r²SCAN+U run on KLiTiF6 in P4/nmm, tetragonal finished: unit cell volume = 249.1 Å³, number of atoms in the cell = 18
r²SCAN+D4 run on KCuC2 in C2/m, monoclinic finished: unit cell volume = 175.5 Å³, number of atoms in the cell = 8
r2SCAN meta-GGA run on TaH2 in Fm-3m finished: unit cell volume = 91.80 Å³, number of atoms in the cell = 12
MEAM (force field) run on MnFe5 in P-3m1, trigonal finished: unit cell volume = 70.83 Å³, number of formula units Z = 1
MACE-MPA-0 (machine-learned potential) run on Co5AgCu2 in Pm, monoclinic finished: unit cell volume = 96.99 Å³, number of atoms in the cell = 8, volume per atom = 12.12 Å³
r²SCANh run on AuScS2 in R-3m finished: unit cell volume (hexagonal axes) = 272.9 Å³, number of formula units Z = 3
DFT (PBE) run on Eu2GdGaS5 in P-1, triclinic finished: unit cell volume (18 atoms) = 439.4 Å³, volume per atom = 24.41 Å³
DFT (PBE) run on TiMoRe2 in Fm-3m finished: unit cell volume (Z = 4) = 243.8 Å³, volume per atom = 15.24 Å³
DFT (PBEsol) run on Mg2Hf2Pt3 in R-3m, rhombohedral finished: unit cell volume (hexagonal axes, 21 atoms) = 392.1 Å³
HSE06 hybrid DFT run on LiAgAsCl6 in C2 finished: unit cell volume (18 atoms) = 504.9 Å³, volume per atom = 28.05 Å³
r²SCAN+rVV10 run on AcTe in Fm-3m, cubic finished: unit cell volume = 296.7 Å³, number of formula units Z = 4
r2SCAN meta-GGA run on Ag4SeF in P21/m, monoclinic finished: unit cell volume = 228.6 Å³, number of atoms in the cell = 12